Calculated properties

r2SCAN+U, with HSE06's ε∞ run on CdNiO₇P₂ (space group No. 5) finished: highest vibration at Γ, with the longitudinal shift = 1219 cm⁻¹